Computed values

Ti6Ir7Ga16 in Fm-3m, neutral Ga vacancy
functional: DFT-r2SCAN
total magnetic moment change ΔM upon vacancy formation: 0.00 μ_B

KNa$_{2}$CuAgAuAs$_{2}$ in #2, neutral point defect V$_{Ag}$
functional: DFT-r2SCAN
total magnetic moment change ΔM upon vacancy formation: 0.38 μ_B

scheelite-type gadolinium orthovanadate, neutral point defect Vac$_{V}$
functional: r2SCAN+U
total magnetic moment change ΔM upon vacancy formation: 1 μ_B

Hf$_{4}$Nb$_{2}$Pt$_{6}$In$_{4}$SnSb in #5, neutral point defect V$_{In}$
functional: DFT-r2SCAN
total magnetic moment change ΔM upon vacancy formation: 0.00 μ_B

GaAl(BO$_{3}$)$_{2}$ in #9, neutral point defect V$_{O}$
functional: DFT-r2SCAN
total magnetic moment change ΔM upon vacancy formation: 0.00 μ_B